Computed values

Within r²SCAN, the (1 1 -1) surface plane of K2RuCl6 [C2/m] is found to have an E_vac − E_VBM of 6.00 eV. Within r²SCAN, GdAlO3 perovskite (evaluated at temperature T = 300 K) is found to have a κ_ph ∥ a of 8.7 W/mK, a b-axis lattice thermal conductivity of 9.9 W/mK and a lattice thermal conductivity κ_l in the c direction of 11 W/mK. Within r²SCAN, GaAlO2 [R-3m] is found to have an electric field gradient V_zz at O of 2.91 ×10²¹ V/m², an O quadrupolar asymmetry parameter η_Q of 0.00, an O quadrupolar coupling constant C_Q (absolute value) of 1.80 MHz and a highest pure quadrupole resonance frequency of oxygen of 0.540 MHz. Within r2SCAN+rVV10, Mo (110) [Im-3m] on Yb3Si5 (10-10) [P-62m] is found to have a W_sep of 3.83 J/m2 and a shortest film–substrate distance of 2.45 Å. A F atom occupying an O lattice site in γ-BiB3O6 (4e Wyckoff site, (x, y, z) = (0.23, 0.58, 0.94)) was studied in r2SCAN with HSE06 band edges, where its emission FWHM at 300 K for hole capture in charge state 0 equals 0.69 eV. Within r²SCAN, BaLuGe4N7 [P63mc] is found to have a cell volume per atom of 13.2 Å³ per atom. Pd3AgZn12 [P4/mmm] was studied in r²SCAN, where its unscreened free-carrier plasma energy ħω_p equals 8.31 eV, its lowest unscreened intraband plasma energy over electric-field directions equals 8.03 eV, its energy of the lowest-lying plasmon equals 12.93 eV, its −ε′/ε″ (633 nm) equals 0.95, its solar absorptance of an opaque sample equals 21 % and its light transmittance τ_v of a 10 nm layer equals 29 %. Within optB86b-vdW, WAl2 [Cmcm] (at a pressure of 1.5 GPa) is found to have a DOS within ~0.2 eV of E_F of 0.263 states/eV per atom. Within r²SCAN, Rh4Ir2Pd [R-3m] is found to have a 11 component of the elastic stiffness tensor in Voigt notation of 538 GPa, a 12 component of the elastic stiffness tensor in Voigt notation of 189 GPa, a 13 component of the elastic stiffness tensor in Voigt notation of 156 GPa, a 33 component of the elastic stiffness tensor in Voigt notation of 530 GPa, a 44 component of the elastic stiffness tensor in Voigt notation of 125 GPa and a 14 component of the elastic stiffness tensor in Voigt notation of 32.5 GPa. Within CAM-B3LYP, Ba2AgAuO4 [C2/m] is found to have a calculated lowest direct band-gap energy E_dir of 5.896 eV. Within GGA-PBEsol, Pt3Ge [Pm-3m] (cell parameters taken from Ni3Ge) (remark: without LO-TO splitting) is found to have a highest Γ-point phonon frequency of 360 cm-1. Within r2SCAN + spin-orbit coupling, hole carriers in MgZnSeS [R3m] is found to have a Seebeck coefficient S at T = 600 K and doping concentration 1e+18 cm⁻³ of 595 uV/K, a Seebeck coefficient S at T = 600 K and doping concentration 1e+19 cm⁻³ of 399 uV/K, a Seebeck coefficient S at T = 600 K and doping concentration 1e+20 cm⁻³ of 216 uV/K and a Seebeck coefficient S at T = 600 K and doping concentration 1e+21 cm⁻³ of 91 uV/K.